Crystal & Symmetry & Theory & Volume per atom [Å³ per atom] \\
\hline
LaNi2SnSb & P4/nmm & r2SCAN meta-GGA & 20.1 \\